Computed values

| Crystal | Space group | Functional | Lightness (L*) | a* coordinate in CIELAB color space | Colour coordinate b* | CIELAB chroma |
|---|---|---|---|---|---|---|
| Ca₃Ru | Cmcm, no. 63 | r²SCAN+rVV10 | 81 | 1 | 4 | 4 |
| TiV2B6 | P6/mmm | r²SCAN | 77 | 1 | 0.00 | 1 |
| Au₂Zn | I4/mmm, no. 139 | r²SCAN | 91 | -1 | 12 | 12 |
| Pd₂Te | I4/mmm, no. 139 | r²SCAN | 81 | -2 | 3 | 4 |
| Mg₂Ni | Fddd, no. 70 | r²SCAN | 80 | 1 | -8 | 8 |
| La₂CuZn₄Ge₃ | P4̄m2, no. 115 | r²SCAN | 79 | -2 | 2 | 2 |
| Ca₅YMg₆ | Immm, no. 71 | r²SCAN | 79 | 3 | 2 | 4 |
| Bi3Te4 | R-3m | r²SCAN+rVV10 | 89 | -2 | -2 | 3 |
| Ba2Au2Bi | Immm | r²SCAN+rVV10 | 76 | -2 | -2 | 3 |
| DyNi₄Si | Cmmm, no. 65 | r²SCAN | 82 | 0.00 | 6 | 6 |
| Ti₃IrO | Cmcm, no. 63 | r²SCAN | 77 | 0.00 | 3 | 3 |
| Sc₆NiCu₅ | Cmmm, no. 65 | r²SCAN | 67 | 6 | 8 | 10 |
| SrAg2AuIn | Imm2 | r²SCAN | 89 | 1 | 4 | 4 |
| Mg₆IrPd₅ | Cmmm, no. 65 | r²SCAN | 83 | -1 | 5 | 5 |
| Sr₂Au₄In₃ | Cmce, no. 64 | r²SCAN | 89 | 0.00 | 3 | 3 |
| RhCuSn₄ | I4₁/amd, no. 141 | r²SCAN | 85 | -1 | 5 | 5 |
| HgSn₂Bi₂ | P4/mbm, no. 127 | r²SCAN+rVV10 | 90 | 1 | 0.00 | 1 |
| ZrTi2Ir3 | P4/mmm | r²SCAN | 81 | -2 | 7 | 7 |
| BaSrCu₂Sn₄ | Amm2, no. 38 | r²SCAN | 75 | -1 | 4 | 4 |
| NbCrMnAl | F4̄3m, no. 216 | r²SCAN | 79 | 2 | 0.00 | 2 |
| CuAl₃ | Pnma, no. 62 | r²SCAN | 91 | 1 | -1 | 2 |
| Ca4Ga2Si5 | P2/m | r²SCAN | 75 | -5 | -1 | 5 |
| Nb₄FeP | P4/mcc, no. 124 | r²SCAN | 81 | -1 | 1 | 2 |
| TiTa₂NbC₄ | P2/m, no. 10 | r²SCAN | 67 | 8 | 7 | 10 |